| compound | system | method | HSE06-BTE ⟨κ_l⟩ at 300 K [W m⁻¹ K⁻¹] | HSE06 Boltzmann-transport lattice thermal conductivity κ_l along the poorest-conducting direction at 300 K [W m⁻¹ K⁻¹] | highest-to-lowest directional ratio of lattice thermal conductivity κ_l at 300 K obtained by solving the BTE with HSE06 | HSE06-BTE average phonon linewidth normalized by frequency at 300 K [%] | relative coherence contribution to the lattice thermal conductivity at 300 K (BTE, HSE06) [%] | HSE06 mean lattice thermal conductivity κ_lat at 300 K including boundary scattering in 20 nm grains [W m⁻¹ K⁻¹] | expt. |
|---|---|---|---|---|---|---|---|---|---|
| rhombohedral perovskite LaAlO₃ | temperature: 300, grain: 20 | Boltzmann equation in the hybrid HSE06 | 8.99 | 8.21 | 1.29 | 2.20 | 8.00 | 6.1 | thermal conductivity = 0.32 W/(cm K), or 32 W/(m K) (single crystal, substrate at superconducting YBCO bolometer operating temperature) |